DFT results

According to r²SCAN with HSE06 band edges, a substitutional K impurity at the Ba site in Ba<sub>2</sub>(BO<sub>3</sub>)Br in P-3m1 (site 2d at 1/3 2/3 0.7) (remark: further charges may be stable) has an unpaired electron count at charge 0 of 1 and an unpaired electron count at charge -1 of 0.00.
According to r²SCAN with HSE06 band edges, O vacancy in La2Zr2O7 in Fd-3m (site 48f at 0.42 0.12 0.12) (remark: further charges may be stable) has an unpaired electron count at charge +2 of 0.00, an unpaired electron count at charge +1 of 1, an unpaired electron count at charge 0 of 0.00 and an unpaired electron count at charge -1 of 1.
According to r²SCAN with HSE06 band edges, an O vacancy defect in Ca<sub>3</sub>MgO<sub>4</sub> in Cmmm (site 4h at 0.26 0 0.5) (remark: further charges may be stable) has an unpaired electron count at charge +2 of 0.00, an unpaired electron count at charge +1 of 1 and an unpaired electron count at charge 0 of 0.00.
At the r²SCAN with HSE06 band edges level, a substitutional Si impurity at the P site in MnP<sub>4</sub> (manganese tetraphosphide) in Cc (site 4a at 0.03 0.42 0.76) shows an unpaired electron count at charge 0 of 1 and an unpaired electron count at charge -1 of 0.00.